First-principles data

Task: estimate the r²SCAN and r²SCAN+rVV10 result for Zn$_{2}$TeSe (R3m, No. 160).
Answer: electronic permittivity 7.22, ionic permittivity 2.90, refractive index 2.69, birefringence 0.001, reflectance below the gap 0.209 and electronic polarisability 16.3 Å³ per formula unit

Q: What does r²SCAN and HSE06 give for CaCuF$_{5}$ (C2/c, No. 15)?
A: The electronic permittivity is 2.64, the ionic permittivity is 3.73, the refractive index is 1.63, the birefringence is 0.064, the reflectance below the gap is 0.057 and the electronic polarisability is 8.13 Å³ per formula unit.

Q: What does DFT-HSE06 give for Tl2Ni(SO4)2·6H2O (P21/c)?
A: The electronic permittivity is 2.57, the refractive index is 1.60, the birefringence is 0.019, the reflectance below the gap is 0.054 and the electronic polarisability is 27.4 Å³ per formula unit.
In experiments on it, the refractive index is 1.6224 (at 589 nm, greatest principal value) and the size of the birefringence is 0.02 (monoclinic Tutton's salt, single crystal, at 589 nm).

Q: What does DFT-r2SCAN give for CaSi2O5 (P-1)?
A: The electronic permittivity is 3.05, the ionic permittivity is 6.28, the refractive index is 1.75, the birefringence is 0.044, the reflectance below the gap is 0.074 and the electronic polarisability is 8.00 Å³ per formula unit.